Compound  Space group  Theory  Real part ε$_{1}$ of the complex permittivity for 633 nm light  Dielectric loss factor ε″ at 633 nm wavelength
YMnNiSi$_{2}$  I$\bar{4}$m2, tetragonal  DFT-r2SCAN  5.2  16